{"formula": "orthorhombic BaPbSnO4", "sg": "Cmc21", "xc": "r²SCAN0", "theoretical energy gap [eV]": 5.12}
{"formula": "orthorhombic CdZnAs4", "sg": "F222", "xc": "HSE06 hybrid DFT", "theoretical energy gap [eV]": 1.03}
{"formula": "monoclinic CsBiO2", "sg": "C2/c", "xc": "HSE06 hybrid DFT", "theoretical energy gap [eV]": 3.39}
{"formula": "tetragonal CrCo4Ga3", "sg": "P4/mmm", "case": "at a pressure of 4 GPa", "xc": "HSE06 hybrid DFT", "theoretical energy gap [eV]": 0.00}
{"formula": "triclinic CuC2NH2I", "sg": "P-1", "xc": "BEEF-vdW", "theoretical energy gap [eV]": 0.78}
{"formula": "orthorhombic LuScMn4C4", "sg": "F222", "case": "under biaxial strain of +3.6% in the (001) plane, other dimensions fixed", "xc": "DFT (PBEsol)", "theoretical energy gap [eV]": 0.00}
{"formula": "RbHgNpTe3", "sg": "Cmcm", "xc": "HSE06 hybrid DFT", "theoretical energy gap [eV]": 1.21}
{"formula": "Cu3Sb0.375As0.625S4", "sg": "I-42m", "case": "randomly mixed alloy", "xc": "HSE06 hybrid DFT", "theoretical energy gap [eV]": 0.61}
{"formula": "tetragonal Tl3SbBr6", "sg": "P42/m", "xc": "HSE06 hybrid DFT", "theoretical energy gap [eV]": 2.63}
{"formula": "cubic BaCaZnIn", "sg": "F-43m", "xc": "optB88-vdW", "theoretical energy gap [eV]": 0.00}
{"formula": "orthorhombic Ba2SrPd", "sg": "Immm", "case": "(010) slab, slab thickness = 9.1 Å", "xc": "r²SCAN+SOC", "theoretical energy gap [eV]": 0.00}
{"formula": "orthorhombic ZnGeN2", "case": "structure relaxed at the r²SCAN level", "lab value": "band gap 3.3 eV (orthorhombic, direct)", "xc": "PBE0", "theoretical energy gap [eV]": 3.95}